Calculated properties

| crystal | space group | system | functional | remark | result |
|---|---|---|---|---|---|
| cubic MgTaCo4 intermetallic | F-43m, no. 216 | - | r²SCAN | - | interband ε2 (0.5 eV) 97; interband ε2 (0.75 eV) 56; interband ε2 (1 eV) 53; interband ε2 (1.25 eV) 54; interband ε2 (1.5 eV) 28; interband ε2 (2 eV) 21 |
| R-3c Ga2O3(10-11) on P42/mnm SnO2(100) | - | - | r2SCAN+rVV10 | - | work of separation 1.39 J/m²; shortest distance across 1.92 Å; interface dipole 0.463 eV |
| tetragonal CeAg2Si2 (cerium silver silicide) | I4/mmm, no. 139 | - | r²SCAN | - | formation energy -0.45 eV/atom |
| monoclinic Na2PbUBr8 (sodium lead uranium bromide) | P2/m, no. 10 | - | r2SCAN+U | - | formation energy -1.52 eV/atom |
| hexagonal YCuPb intermetallic | P63mc, no. 186 | negative charge carriers (e⁻) | HSE06 with spin–orbit coupling | - | Seebeck coefficient at 900 K (doping 1e+18 per cm³) -34 μV/K; Seebeck coefficient at 900 K (doping 1e+19 per cm³) -34 μV/K; Seebeck coefficient at 900 K (doping 1e+20 per cm³) -36 μV/K; Seebeck coefficient at 900 K (doping 1e+21 per cm³) -39 μV/K |
| Ti6Al2C | P4/mmm | on the lattice of Ti6Ga2C | GGA-PBEsol | - | density of states within about 0.2 eV of the Fermi level 0.953 states/eV per atom |
| monoclinic ordered Bi2Te1.5Se1.5 | Cm, no. 8 | - | r2SCAN with spin–orbit coupling | The undoped crystal's own electrons and holes change the coefficient by 10 μV/K or more up to 10¹⁸ per cm³ at 300 K, up to 10¹⁹ at 600 K and up to 10²⁰ at 900 K, and the second set's often at heavier doping and lower temperature too. Those values, of which some even have their sign reversed, hang on the gap, and on giving electrons and holes the same relaxation time. r2SCAN usually makes a gap too narrow. HSE06 gives these bands a gap of 0.21 eV | undoped Seebeck coefficient (300 K) -5 μV/K; undoped Seebeck coefficient (600 K) -12 μV/K |
| triclinic Ca4Mg3FeSi8O24 | P1, no. 1 | - | r2SCAN+U | - | electron mass (at 8° from a) 8.0 m_e; electron mass (at 8° from the normal to the ac plane) 14 m_e |